compound & symmetry & functional & result \\
\hline
trigonal Y$_2$ScN$_3$ & P-3m1 & HSE06 + SOC & Seebeck coefficient at zero doping and 600 K with 1/τ(E) ∝ DOS(E) -482 μV/K; Seebeck coefficient at zero doping and 900 K with 1/τ(E) ∝ DOS(E) -382 μV/K \\
orthorhombic Ca$_2$MgAs$_2$ & Cmc2$_1$ & HSE06 + SOC & Seebeck coefficient at zero doping and 900 K with 1/τ(E) ∝ DOS(E) -836 μV/K \\